Computed values

When Mn2RuRh (#123) is calculated with r²SCAN+SOC, the magnetic anisotropy constant K is 1.41 MJ/m³, the magneto-crystalline anisotropy energy E_MCA is 0.24 meV per magnetic atom, the μ₀H_K is 2.3 T, the magnetic hardness parameter κ is 0.86, the theoretical maximum energy product is 472 kJ/m³ and the spin magnetization is 1.54 T. We ran PBEsol on LaPd4Zn (#65) (-3% (100) biaxial strain) and found that its calculated energy gap is 0.0 eV. When C2H6Zn (#14) (0.5 GPa) is calculated with rVV10, the min. optical phonon freq. at Γ (imag. as negative) is 57.94 1/cm. We ran r²SCAN+rVV10 on BiCuP2Se6 (#148) and found that its specific heat capacity at constant volume cV (T = 298 K) is 0.284 J/(g K). When Ti3Co2Si3 (#63) is calculated with MACE-MPA-0 (machine-learned potential), the shear modulus (VRH average) is 87.04 GPa, the polycrystalline Young's modulus (Hill) is 223.8 GPa, the highest phonon frequency at q = 0 for the cell used in the calculation is 467.4 1/cm, the Voigt-Reuss-Hill Poisson ratio ν_VRH is 0.286, the longitudinal wave velocity of the polycrystalline aggregate is 7.416 km s⁻¹ and the polycrystalline transverse sound velocity is 4.061 km s⁻¹. When Al3N2As (Cmc21) (+2.25% biaxial strain in the (001) plane) is calculated with PBEsol, the V/N is 14 Å^3/atom. We ran r²SCAN+SOC on n-type carriers in DyCuGe (#186) (remark: The undoped crystal's own electrons and holes change the coefficient by 10 μV/K or more up to 10²¹ per cm³ at 300 K, up to 10²¹ at 600 K and up to 10²¹ at 900 K, and the second set's often at heavier doping and lower temperature too. Those values hang on the overlap, and on giving electrons and holes the same relaxation time. r2SCAN can close a real gap. In the DFT code and without spin-orbit coupling, HSE06 gives these bands no gap) and found that its (S²σ/τ)_max at T = 300 K is 3.8 ×10¹⁰ W/(m K² s), its (S²σ/τ)_max at T = 600 K is 12 ×10¹⁰ W/(m K² s) and its (S²σ/τ)_max at T = 900 K is 20 ×10¹⁰ W/(m K² s). When electrons in Pr2O2Te (I4/mmm) is calculated with HSE06, the thermopower at 600 K for a doping level of 1e+18 cm⁻³ is -760 uV/K, the thermopower at 600 K for a doping level of 1e+19 cm⁻³ is -561 uV/K, the thermopower at 600 K for a doping level of 1e+20 cm⁻³ is -362 uV/K and the thermopower at 600 K for a doping level of 1e+21 cm⁻³ is -154 uV/K.